C26H34N4 in P-1 by r2SCAN+rVV10 → number of electrons in occupied 2p states per C atom 2.8, occupied C 2p band centre relative to the VBM -5.58 eV, number of electrons in occupied 1s states per H atom 0.7, occupied H 1s band centre relative to the VBM -5.91 eV, number of electrons in occupied 2p states per N atom 3.4, occupied N 2p band centre relative to the VBM -4.11 eV
4H-zinc monosulfide by r2SCAN (remark: signs depend on the cell's orientation) → piezoelectric coefficient d15 -3.0 pC/N, piezoelectric coefficient d31 -1.0 pC/N, piezoelectric coefficient d33 1.7 pC/N
Y4InSnN in No. 63 by r2SCAN → real part of the dielectric function at 633 nm -1.0, ε_2 at 633 nm 14
Sr2PtAu3Ga4 in No. 115 by r2SCAN → nearest-neighbour bond length d(Au–Ga) 2.56 Å, nearest-neighbour bond length d(Pt–Ga) 2.56 Å, nearest-neighbour bond length d(Sr–Au) 3.40 Å